{"formula": "monoclinic WO₂", "xc": "r²SCAN+D3", "spin moment of W [μB]": 0.00}
{"formula": "W18O49", "sg": "P2/m", "xc": "optB86b-vdW", "spin moment of W [μB]": 0.00}